Simulation summary

Compound; Symmetry; Functional; Result
InSb3Se6; P21/m; HSE06+D3; unit cell volume (20 atoms) 525.2 Å³
gudmundite (FeSSb); -; MACE-MPA-0 (machine-learned potential); "unit-cell volume 199.0 Å³; number of formula units Z 4"
AuPtSr4; P4/mmm, tetragonal; r²SCAN; volume of the unit cell (Z = 1) 210.3 Å³
IrPt; Cmmm, orthorhombic; r²SCAN; "volume of the conventional unit cell 60.48 Å³; number of atoms in the cell 4"
Cd4Te5Zn; Cm, monoclinic; bond-order (force field); "cell volume V 652.2 Å³; number of formula units Z 2"
ScCoTe; P4/nmm; GGA-PBEsol; volume of the unit cell (Z = 2) 118.0 Å³
CuHfInIr; F-43m, cubic; DFT-LDA; volume of the conventional unit cell (16 atoms) 256.1 Å³
Mo2Rh; Fm-3m, cubic; SevenNet-l3i5 (machine-learned potential); unit cell volume (Z = 4) 215.1 Å³